Calculated properties

CaPt3Ge (P4mm) by r2SCAN -> convex hull distance ΔE_hull 0.0 meV/atom, cohesive energy Ec 5.44 eV/atom, density of states at the Fermi level 0.23 per eV per atom, band value of the electronic specific heat coefficient 2.75 mJ/(mol K²), ρ_calc 12.53 g/cm3, formation energy with SOC -0.801 eV/atom
hexagonal vanadium diboride (VB2) by PBEsol+DMFT -> Sommerfeld coefficient γ 3.501 mJ/(mol K²) [measured: Sommerfeld coefficient = 4.83 mJ/(mol K²)]
MgO2Zn (R-3m, No. 166) by r2SCAN -> phonon entropy Sph(50 K) 2.4 J/(mol K), phonon entropy Sph(100 K) 13.6 J/(mol K), phonon entropy Sph(200 K) 44.8 J/(mol K), phonon entropy Sph(298 K) 73.2 J/(mol K), phonon entropy Sph(600 K) 134.4 J/(mol K), phonon entropy Sph(1000 K) 183.6 J/(mol K)
Sc3Ru3Ga2B (P-62m) by r2SCAN -> convex hull distance ΔE_hull 0.0 meV/atom, cohesive energy Ec 5.46 eV/atom, density of states at the Fermi level 0.38 per eV per atom, band value of the electronic specific heat coefficient 8.10 mJ/(mol K²), ρ_calc 7.25 g/cm3